[r²SCAN] rhombohedral AlScMgO4 (R3m, #160): theoretical minimum direct energy gap = 5.11 eV
[HSE] antiperovskite Mg3AsN: theoretical minimum direct energy gap = 2.31 eV
[HSE] tetragonal XeCl2 (I4/mmm, #139): theoretical minimum direct energy gap = 4.35 eV
[r2SCAN+U] monoclinic CrMnZnO4 (C2/c, #15): theoretical minimum direct energy gap = 1.28 eV
[HSE] ZnSc2Te4 (Fd-3m): theoretical minimum direct energy gap = 0.19 eV
[HSE] CaMgNiH4 (P213): theoretical minimum direct energy gap = 2.99 eV
[r2SCAN+rVV10] monoclinic InScF6 (P2/c, #13): theoretical minimum direct energy gap = 6.41 eV
[r²SCAN] tetragonal MnCsAs (P4/nmm, #129): theoretical minimum direct energy gap = 1.19 eV